DFT results

r2SCAN+U gives Mg₃MnO₄ (I4/mmm) a volume of the unit cell of 156.8 Å³ and a number of formula units Z of 2.

r²SCAN gives Sc₂TaVO₈ (I-4) a volume of the unit cell of 256.5 Å³ and a number of atoms in the cell of 24.

PET-OMAD-S (machine-learned potential) gives BeHg2Zn2Se5 (I-4m2) a volume of the unit cell of 469.3 Å³ and a number of atoms in the cell of 20.

PBEsol gives Ti₂MnRh₂CoAl₂ (P-4m2) a volume of the unit cell of 103.5 Å³ and a number of formula units Z of 1.

rVV10 predicts that Mo4Se6TeS (P1) has a volume of the unit cell of 268.1 Å³ and a number of formula units Z of 1.

r²SCAN predicts that ScFe2Ge (I4/mmm) has a volume of the unit cell (8 atoms) of 118.6 Å³.

PBE gives BAlAs₂ (P-4m2) a volume of the unit cell (4 atoms) of 74.15 Å³.

rSCAN predicts that cubic vanadium nitride has a volume of the unit cell of 68.77 Å³, a number of atoms in the cell of 8 and a volume per atom of 8.596 Å³.

HSE06 predicts that geversite (platinum diantimonide) has a volume of the unit cell of 269.0 Å³ and a number of atoms in the cell of 12.

PBEsol predicts that SrCaNb₂O₆ (Fm-3m) has a volume of the unit cell of 512.1 Å³ and a number of formula units Z of 4.

rSCAN gives CsLaCl₄ (R-3m) a volume of the unit cell (hexagonal axes, Z = 3) of 605.9 Å³.

MACE-MPA-0 (machine-learned potential) gives TiTa₂NbC₄ (Pmm2) a volume of the unit cell (8 atoms) of 87.86 Å³.

PBEsol predicts that Y₆PbGe₃Si₄ (P1) has a volume of the unit cell of 299.0 Å³, a number of atoms in the cell of 14 and a volume per atom of 21.36 Å³.

r²SCAN gives Pr₂MgIr₂ (Immm) a volume of the unit cell (Z = 2) of 226.8 Å³.

PBEsol predicts that LiCa₂In (Fm-3m) has a volume of the unit cell of 443.0 Å³ and a number of atoms in the cell of 16.

PBEsol gives palladium sulfide (PdS) (P6₃/mmc) a volume of the unit cell (4 atoms) of 62.90 Å³ and a volume per atom of 15.73 Å³.

r2SCAN+rVV10 gives Nb₆PbTe (P4/nmm) a volume of the unit cell of 320.6 Å³ and a number of atoms in the cell of 16.

PBEsol predicts that HgCd₂S₂Se (P3m1) has a volume of the unit cell (6 atoms) of 156.2 Å³.

PBEsol gives cesium hexafluorobromate (CsBrF₆) (R-3m) (remark: doubtful) a volume of the unit cell (hexagonal axes, 24 atoms) of 451.7 Å³.

r²SCAN predicts that HgTl₂SnI₄ (C2/m) has a volume of the unit cell of 637.5 Å³ and a number of formula units Z of 2.

EAM (force field) gives FeCoPd₄Ni₁₀ (C2/m) a volume of the unit cell (Z = 2) of 393.6 Å³.

r2SCAN+rVV10 gives Cs3BiSe3 (P213) a volume of the unit cell (Z = 4) of 1170 Å³.

PBEsol gives B₈P₇N (P3m1) a volume of the unit cell (Z = 1) of 172.6 Å³.

r2SCAN+rVV10 predicts that TeSeO (P2₁) has a volume of the unit cell of 598.1 Å³, a number of atoms in the cell of 24 and a volume per atom of 24.92 Å³.

PET-OMat-S (machine-learned potential) gives ZrNiAs (P6₃/mmc) a volume of the unit cell (Z = 2) of 96.94 Å³.

LDA predicts that Ta₃Pd (Pm-3n) has a volume of the unit cell (Z = 2) of 132.9 Å³.

r2SCAN+rVV10 predicts that LiAg₂SbS₄ (I-4) has a volume of the unit cell of 365.9 Å³ and a number of atoms in the cell of 16.

LDA predicts that CoPtRh₃Al₃ (P4mm) has a volume of the unit cell of 101.9 Å³ and a number of atoms in the cell of 8.

r²SCAN predicts that BiScO₄ (Cmmm) has a volume of the unit cell of 154.6 Å³, a number of formula units Z of 2 and a volume per atom of 12.88 Å³.

r2SCAN+rVV10 gives HeNiO₂ (R-3m) a volume of the unit cell (hexagonal axes) of 136.4 Å³ and a number of formula units Z of 3.

HSE06 gives CaCdV₂O₇ (C2) a volume of the unit cell of 318.2 Å³, a number of formula units Z of 2 and a volume per atom of 14.46 Å³.

r²SCAN gives VMo₅ (Cmmm) a volume of the unit cell of 182.8 Å³, a number of atoms in the cell of 12 and a volume per atom of 15.23 Å³.